1. monoclinic Mn<sub>2</sub>O<sub>12</sub>Rb<sub>5</sub> (space group P2<sub>1</sub>/m, #11): r2SCAN maximum on-site magnetic moment 0.74 Bohr magnetons, net magnetization 0.00 T, energy change from FM to the most stable non-FM ordering -3 meV per magnetic atom
2. orthorhombic B<sub>4</sub>OsTm(010) surface (space group Pbam, #55), terminated by 2 B over Tm: r2SCAN specific surface energy 3.00 J/m^2
3. monoclinic MgNa<sub>2</sub>S<sub>4</sub>Zr (space group P2/m, #10): r2SCAN V/N 20.1 Å³ per atom
4. CaAu2SnGe (space group P4/nmm): r2SCAN ε<sub>2</sub>^inter(0.5 eV) 54, ε<sub>2</sub>^inter(0.75 eV) 26, ε<sub>2</sub>^inter(1 eV) 15, ε<sub>2</sub>^inter(1.25 eV) 17, ε<sub>2</sub>^inter(1.5 eV) 16, ε<sub>2</sub>^inter(2 eV) 9.9
5. RbCaScF6 (space group Imma): r2SCAN energy above the convex hull 73 meV/atom, cohesive energy E<sub>c</sub> 5.29 eV per atom, density 2.77 g/cc
6. tetragonal AuScTe<sub>2</sub> (space group P-42<sub>1</sub>m, #113): r²SCAN+rVV10 V/N 25.6 Å³ per atom
7. glassy Al–Zr–Ti–O (22.6 at.% Al, 9.3 at.% Zr, 5.2 at.% Ti and 62.9 at.% O): r²SCAN+rVV10 (remark: a learned potential made the glass) minimum thermal conductivity κ<sub>min</sub> at 300 K from the Cahill model 1.3 W/m·K, high-temperature amorphous limit of thermal conductivity (Cahill–Pohl) 1.6 W/m·K, longitudinal wave velocity 6.88 km/s, v<sub>T</sub> 3.74 km/s
8. trigonal Ba<sub>3</sub>CoO<sub>9</sub>Sn<sub>2</sub> (space group P-3m1, #164): r²SCAN+U electron effective mass 4.50 m0
9. amorphous Nb60Ti19Hf13Zr8 oxide: r²SCAN+rVV10 (remark: a learned potential made the glass; this method failed its lab check; its conductivities tend to be low) AF thermal conductivity at 300 K 0.847 W/m·K, thermal diffusivity at 300 K 0.365 mm²/s
10. triclinic CuO<sub>4</sub>W: r2SCAN net magnetization 0.00 μB/atom
11. orthorhombic Fe<sub>2</sub>Zn (space group Cmcm, #63): r2SCAN V/N 12.3 Å³ per atom
12. PdZnAl4 (space group I41/amd): r2SCAN bulk modulus K 100 GPa
13. orthorhombic Ag<sub>5</sub>Sr<sub>2</sub>Zn<sub>4</sub> (space group Fmmm, #69): r2SCAN ε<sub>2</sub>^inter(3 eV) 4.6, ε<sub>2</sub>^inter(5 eV) 3.6
14. KCdIrCl6 (space group P312): r²SCAN+rVV10 rigidity modulus 9.2 GPa, Young's modulus of elasticity 24.2 GPa, lateral contraction ratio ν 0.32, density 3.80 g/cc, bulk modulus under hydrostatic loading 19.2 GPa, universal elastic anisotropy index 1.8
15. triclinic CdInLiSeTe<sub>2</sub> (space group P1, #1), ordering with P1 symmetry, 56% of pairs unlike: vdW-DF-cx (remark: doubtful) direction-averaged hole mass m<sub>h</sub> (harmonic mean) 0.323 m0
16. orthorhombic Ba<sub>3</sub>Cu (space group Cmcm, #63): r²SCAN+rVV10 V<sub>zz</sub> at the Cu nucleus 3.74 ×10²¹ V/m², EFG asymmetry parameter η at the Cu site 0.87, Cu quadrupolar coupling constant C<sub>Q</sub> (absolute value) 19.9 MHz, highest-frequency Cu NQR line 11.1 MHz
17. PdCu2Au2Zn2 (space group C2/m): r2SCAN V<sub>zz</sub> at the Pd nucleus -5.62 ×10²¹ V/m², EFG asymmetry parameter η at the Pd site 0.36, Pd quadrupolar coupling constant C<sub>Q</sub> (absolute value) 89.6 MHz, highest-frequency Pd NQR line 26.2 MHz, V<sub>zz</sub> at the Cu nucleus 2.15 ×10²¹ V/m², EFG asymmetry parameter η at the Cu site 0.19
18. orthorhombic Mg<sub>5</sub>Y (space group Cmmm, #65): r2SCAN min. optical phonon freq. at Γ (imag. as negative) 140.7 cm-1
19. Heusler AlMnPd<sub>2</sub>: r2SCAN frequency-pressure slope of the highest phonon mode 3.6 cm-1/GPa, −∂ln ν/∂ln V for the topmost phonon mode 2.17, lowest mode Grüneisen constant from 50 cm-1 upwards 2.13, bulk modulus B 154 GPa
20. monoclinic Ba<sub>2</sub>Pd<sub>2</sub>Zn<sub>3</sub> (space group C2/m, #12): r2SCAN L* (CIELAB colour) 78, CIELAB a* 1, CIELAB yellow-blue coordinate b* 9, CIELAB chroma C* 9
21. Nb(110)/hexagonal Si<sub>3</sub>N<sub>4</sub>(10-10) interface: r²SCAN+rVV10 (remark: this method failed a lab check: work of separation) work of separation 3.38 J/m^2
22. tetragonal CHf<sub>4</sub>O (space group I4<sub>1</sub>md, #109): MS0 V/N 15.5 Å³ per atom
23. MgZnF4 (space group Pnc2): r2SCAN (remark: signs depend on the cell's orientation) piezoelectric matrix element e<sub>15</sub> (stress-charge form) -0.08 C/m2, piezoelectric matrix element e<sub>24</sub> (stress-charge form) 0.16 C/m2, piezoelectric matrix element e<sub>31</sub> (stress-charge form) -0.08 C/m2, piezoelectric matrix element e<sub>32</sub> (stress-charge form) 0.07 C/m2, piezoelectric matrix element e<sub>33</sub> (stress-charge form) -0.06 C/m2
24. Sr4TeSe3 (space group R-3m): PBEsol electron effective mass 0.36 m0
25. V7O13 (space group P-1): r2SCAN formation energy per atom -2.66 eV per atom [experiment: formation enthalpy -4811.5 kJ/mol (298 K)]
26. orthorhombic GaLaSr (space group Pnma, #62): r2SCAN N_4d(E<sub>F</sub>) of Sr in states/(eV·Sr atom) 0.051, N_5d(E<sub>F</sub>) of La in states/(eV·La atom) 0.13, N_4f(E<sub>F</sub>) of La in states/(eV·La atom) 0.008, N_4s(E<sub>F</sub>) of Ga in states/(eV·Ga atom) 0.001, N_4p(E<sub>F</sub>) of Ga in states/(eV·Ga atom) 0.038
27. tetragonal As<sub>4</sub>GaIn<sub>4</sub>Sb (space group I-4m2, #119): HSE06 calculated E<sub>gap</sub> 0.20 eV
28. glassy La<sub>2</sub>O<sub>3</sub>, Se dopant on an O site (Se<sub>O</sub>), avg. over sites: HSE06 (remark: this method failed its lab check; a learned potential made the glass) (+2/+1) thermodynamic transition level above the valence band edge 2.32 eV, (+2/+1) thermodynamic transition level below the conduction band edge 2.38 eV, (+1/0) thermodynamic transition level above the valence band edge 1.22 eV, (+1/0) thermodynamic transition level below the conduction band edge 3.48 eV, (+2/0) thermodynamic transition level above the valence band edge 1.77 eV, (+2/0) thermodynamic transition level below the conduction band edge 2.93 eV
29. C12H12Br3N2Sb (space group P-1): HSE06 calculated minimum direct band gap 3.36 eV, calculated SOC-corrected band gap 3.32 eV, calculated lowest direct energy gap with spin–orbit effects 3.32 eV
30. tetragonal Ca<sub>2</sub>Ge<sub>3</sub>Ni<sub>4</sub>Rh (space group P-4m2, #115): r2SCAN net magnetization 0.06 μB/atom
31. SrMgZn2In2 (space group P-3m1): r2SCAN d<sub>NN</sub>(Zn–In) 2.68 Å, d<sub>NN</sub>(Mg–Zn) 3.09 Å, d<sub>NN</sub>(Sr–In) 3.47 Å
32. CPV<sub>2</sub> MAX phase: r2SCAN average interband ε₂ between 800 and 2500 nm 36